MoYSi (P4/nmm, #129)
functional: RPBE
cell volume: 119.0 Å³
number of atoms in the cell: 6

Ga2Hg3ZnV2 (Fmmm, #69)
functional: r2SCAN
cell volume: 534.9 Å³
number of formula units Z: 4
volume per atom: 16.72 Å³

NbTaO3F3 (Cc, #9)
functional: r2SCAN
cell volume: 499.2 Å³
number of atoms in the cell: 32
volume per atom: 15.60 Å³

ThNiN2 (I4/mcm, #140)
functional: r2SCAN
cell volume: 204.8 Å³
number of atoms in the cell: 16

lithium vanadium disulfide (C2/m, #12)
functional: MACE-MPA-0 (machine-learned potential)
cell volume (8 atoms): 123.5 Å³
volume per atom: 15.44 Å³

PtPd2Cu (Cmmm)
functional: PBEsol
cell volume (Z = 2): 111.7 Å³

VTa3O10 (Pm, #6)
functional: revPBE
cell volume (14 atoms): 193.1 Å³
volume per atom: 13.80 Å³

yttrium niobate (P-4m2, #115)
functional: r2SCAN
cell volume: 68.78 Å³
number of atoms in the cell: 6